Computed values

We ran HSE06+SOC on MgGeSe2 (#164) and found that its Seebeck coefficient at zero doping and 900 K with 1/τ(E) ∝ DOS(E) is -694 uV/K.

We ran r2SCAN+SOC on CsCl-type LiAg (Pm-3m) (remark: The undoped crystal's own electrons and holes change the coefficient by 10 μV/K or more up to 10²⁰ per cm³ at 300 K, up to 10²¹ at 600 K and up to 10²¹ at 900 K, and the second set's often at heavier doping and lower temperature too. Those values, of which some even have their sign reversed, hang on the overlap, and on giving electrons and holes the same relaxation time. r2SCAN can close a real gap. HSE06 gives these bands no gap) and found that its undoped Seebeck coefficient at 300 K is -3 uV/K, its undoped Seebeck coefficient at 600 K is -6 uV/K and its undoped Seebeck coefficient at 900 K is -9 uV/K.

We ran r2SCAN+rVV10 shifted to the HSE06 gap on C7H11Cl3O (#2) and found that its long-wavelength refractive index is 1.63, its optical permittivity ε_opt is 2.65, its 589 nm refractive index is 1.64, its double refraction at long wavelengths is 0.114, its birefringence at 589 nm is 0.121 and its V-number is 57.

When TlLaSiSe4 (#4) is calculated with r2SCAN+rVV10 shifted to the HSE06 gap, the n(589 nm) at 40° from the a axis is 2.73, the refractive index at 589 nm for light polarized along b is 2.77 and the principal refractive index at 589 nm (axis inclined 22° to c) is 2.80.